Calculated properties

In3SbSe2 [I4/mmm]
functional: r2SCAN+rVV10
energy above hull: 64 meV/atom
cohesive energy: 3.13 eV/atom
states at Fermi level: 0.30 per eV per atom
unenhanced Sommerfeld coefficient: 4.26 mJ/(mol K²)
density: 6.73 g/cm³
formation energy with spin-orbit coupling: -0.437 eV/atom

cubic FeIrP [No. 216]
functional: r2SCAN
energy above hull: 204 meV/atom
cohesive energy: 5.36 eV/atom
states at Fermi level: 0.56 per eV per atom
unenhanced Sommerfeld coefficient: 3.96 mJ/(mol K²)
density: 11.57 g/cm³
formation energy with spin-orbit coupling: -0.287 eV/atom

cubic Mg3ZnO4 [No. 215]
functional: r2SCAN
vibrational entropy (50 K): 5.6 J/(mol K)
vibrational entropy (100 K): 25.6 J/(mol K)
vibrational entropy (200 K): 79.2 J/(mol K)
vibrational entropy (298 K): 131.2 J/(mol K)
vibrational entropy (600 K): 248.8 J/(mol K)
vibrational entropy (1000 K): 345.6 J/(mol K)

rhombohedral La2PTe [No. 160]
functional: r2SCAN+rVV10
energy above hull: 62 meV/atom
cohesive energy: 5.48 eV/atom
states at Fermi level: 0.69 per eV per atom
unenhanced Sommerfeld coefficient: 6.52 mJ/(mol K²)
density: 5.90 g/cm³
formation energy with spin-orbit coupling: -1.850 eV/atom

tetragonal CoNiPd2 [No. 123]
functional: r2SCAN
energy above hull: 55 meV/atom
cohesive energy: 4.36 eV/atom
states at Fermi level: 0.95 per eV per atom
unenhanced Sommerfeld coefficient: 8.92 mJ/(mol K²)
density: 10.43 g/cm³

tetragonal ScPtPdZn [No. 119], (100) facet, 4.1 Å thick film
functional: PBEsol+DMFT
electronic heat capacity coefficient γ: 5.556 mJ/(mol K²)

FeB-type hafnium monosilicide (HfSi) [No. 62]
functional: r2SCAN, quasi-harmonic to first order, at constant pressure, with the electrons' part, if any
heat capacity at constant pressure at 300 K by r2SCAN: 44.8 J/(mol K)

hexagonal Sr2Pd3Cu [No. 194]
functional: r2SCAN
energy above hull: 24 meV/atom
cohesive energy: 3.81 eV/atom
states at Fermi level: 0.36 per eV per atom
unenhanced Sommerfeld coefficient: 5.04 mJ/(mol K²)
density: 7.74 g/cm³

tetragonal Ba2PtAu3In4 [No. 115]
functional: r2SCAN
energy above hull: 26 meV/atom
cohesive energy: 3.64 eV/atom
states at Fermi level: 0.51 per eV per atom
unenhanced Sommerfeld coefficient: 12.1 mJ/(mol K²)
density: 9.72 g/cm³
formation energy with spin-orbit coupling: -0.674 eV/atom

monoclinic sodium metaantimonite (NaSbO2) [No. 15]
functional: r2SCAN
vibrational entropy (50 K): 15.6 J/(mol K)
vibrational entropy (100 K): 40.4 J/(mol K)
vibrational entropy (200 K): 81.2 J/(mol K)
vibrational entropy (298 K): 112.4 J/(mol K)
vibrational entropy (600 K): 175.2 J/(mol K)
vibrational entropy (1000 K): 224.8 J/(mol K)

Rb2S2 [Immm]
functional: r2SCAN+rVV10
vibrational entropy (50 K): 32.4 J/(mol K)
vibrational entropy (100 K): 77.2 J/(mol K)
vibrational entropy (200 K): 135.6 J/(mol K)
vibrational entropy (298 K): 172.8 J/(mol K)
vibrational entropy (600 K): 240.4 J/(mol K)
vibrational entropy (1000 K): 291.2 J/(mol K)

tetragonal Hf3Pd5 [No. 123]
functional: r2SCAN
energy above hull: 0.0 meV/atom
cohesive energy: 5.75 eV/atom
states at Fermi level: 0.44 per eV per atom
unenhanced Sommerfeld coefficient: 8.24 mJ/(mol K²)
density: 12.9 g/cm³
formation energy with spin-orbit coupling: -0.799 eV/atom

monoclinic AgTi2Te4 [No. 10]
functional: r2SCAN+rVV10
energy above hull: 63 meV/atom
cohesive energy: 3.94 eV/atom
states at Fermi level: 0.51 per eV per atom
unenhanced Sommerfeld coefficient: 8.33 mJ/(mol K²)
density: 6.46 g/cm³
formation energy with spin-orbit coupling: -0.643 eV/atom

tetragonal NbW3 [No. 123]
functional: PBEsol+DMFT
electronic heat capacity coefficient γ: 3.612 mJ/(mol K²)

rhombohedral dimagnesium silicate (Mg2SiO4) [No. 148]
functional: r2SCAN, quasi-harmonic to first order, at constant pressure, with the electrons' part, if any
heat capacity at constant pressure at 300 K by r2SCAN: 115.5 J/(mol K)
measured: Mg2SiO4 (Pnma): heat capacity 118.5 J/(mol K) (298 K)

tetragonal MgCdZn2Te4 [No. 121]
functional: r2SCAN+rVV10
isochoric heat capacity (50 K): 87.2 J/(mol K)
isochoric heat capacity (100 K): 147.2 J/(mol K)
isochoric heat capacity (200 K): 182.4 J/(mol K)
isochoric heat capacity (298 K): 191.2 J/(mol K)
isochoric heat capacity (600 K): 197.6 J/(mol K)
isochoric heat capacity (1000 K): 199.2 J/(mol K)

tetragonal Zr6PdPt [No. 139]
functional: r2SCAN
energy above hull: 35 meV/atom
cohesive energy: 5.95 eV/atom
states at Fermi level: 0.72 per eV per atom
unenhanced Sommerfeld coefficient: 13.68 mJ/(mol K²)
density: 8.52 g/cm³
formation energy with spin-orbit coupling: -0.460 eV/atom

Ti3Ir2Ge3 [P-62m]
functional: PBEsol+DMFT
electronic heat capacity coefficient γ: 18.856 mJ/(mol K²)

MgCo2Al [P4/mmm]
functional: r2SCAN
energy above hull: 168 meV/atom
cohesive energy: 3.79 eV/atom
states at Fermi level: 0.45 per eV per atom
unenhanced Sommerfeld coefficient: 4.28 mJ/(mol K²)
density: 5.41 g/cm³

tetragonal SrRu2GeAs [No. 107]
functional: PBEsol+DMFT
electronic heat capacity coefficient γ: 6.220 mJ/(mol K²)

tetragonal Zr2FeRh [No. 123]
functional: PBEsol+DMFT
electronic heat capacity coefficient γ: 17.872 mJ/(mol K²)

tetragonal GdTaSi [No. 129]
functional: r2SCAN
energy above hull: 0.0 meV/atom
cohesive energy: 6.21 eV/atom
states at Fermi level: 0.25 per eV per atom
unenhanced Sommerfeld coefficient: 1.74 mJ/(mol K²)
density: 9.64 g/cm³
formation energy with spin-orbit coupling: -0.665 eV/atom

cubic TiTaNb2 [No. 216]
functional: PET-OMAD-S (machine-learned potential)
lowest optical phonon at the zone centre (negative if imaginary): 102.0 cm⁻¹
mean linear thermal expansion coefficient at 300 K: 8.700 10⁻⁶/K
mean Grüneisen parameter at 300 K: 1.594
heat capacity at constant pressure at 300 K: 97.28 J/(mol K)
entropy at 298.15 K: 154.84 J/(mol K)

Ba3Fe2SnO9 [P-3m1]
functional: r2SCAN+U
vibrational entropy (50 K): 24 J/(mol K)
vibrational entropy (100 K): 93 J/(mol K)
vibrational entropy (200 K): 242 J/(mol K)
vibrational entropy (298 K): 362 J/(mol K)
vibrational entropy (600 K): 602 J/(mol K)
vibrational entropy (1000 K): 788 J/(mol K)

LaAu3Al2 [Cmcm]
functional: r2SCAN
energy above hull: 16 meV/atom
cohesive energy: 4.32 eV/atom
states at Fermi level: 0.43 per eV per atom
unenhanced Sommerfeld coefficient: 6.06 mJ/(mol K²)
density: 10.6 g/cm³
formation energy with spin-orbit coupling: -0.786 eV/atom

rhombohedral Zr2Ta3W [No. 166]
functional: r2SCAN
energy above hull: 46 meV/atom
cohesive energy: 7.20 eV/atom
states at Fermi level: 1.48 per eV per atom
unenhanced Sommerfeld coefficient: 20.94 mJ/(mol K²)
density: 12.73 g/cm³
formation energy with spin-orbit coupling: 0.002 eV/atom

Sc3V3Ru10B4 [Amm2]
functional: r2SCAN
energy above hull: 0.0 meV/atom
cohesive energy: 6.27 eV/atom
states at Fermi level: 0.64 per eV per atom
unenhanced Sommerfeld coefficient: 30.0 mJ/(mol K²)
density: 8.73 g/cm³

double perovskite Mn2CrSbO6
functional: r2SCAN+U
vibrational entropy (50 K): 9 J/(mol K)
vibrational entropy (100 K): 42 J/(mol K)
vibrational entropy (200 K): 120 J/(mol K)
vibrational entropy (298 K): 189 J/(mol K)
vibrational entropy (600 K): 339 J/(mol K)
vibrational entropy (1000 K): 460 J/(mol K)

tetragonal ThAsS [No. 129]
functional: r2SCAN
energy above hull: 29 meV/atom
cohesive energy: 5.68 eV/atom
states at Fermi level: 0.34 per eV per atom
unenhanced Sommerfeld coefficient: 2.40 mJ/(mol K²)
density: 8.31 g/cm³
formation energy with spin-orbit coupling: -1.754 eV/atom

TaN [P-62m]
functional: r2SCAN, quasi-harmonic to first order, at constant pressure, with the electrons' part, if any
heat capacity at constant pressure at 300 K by r2SCAN: 36.4 J/(mol K)
measured: heat capacity 41 J/(mol K) (ε, hexagonal)

trigonal Rh4NiCu5 [No. 156]
functional: PBEsol+DMFT
electronic heat capacity coefficient γ: 45.70 mJ/(mol K²)

tetragonal TaCo2B2 [No. 139]
functional: r2SCAN
energy above hull: 4 meV/atom
cohesive energy: 6.46 eV/atom
states at Fermi level: 0.49 per eV per atom
unenhanced Sommerfeld coefficient: 5.75 mJ/(mol K²)
density: 11.23 g/cm³
formation energy with spin-orbit coupling: -0.499 eV/atom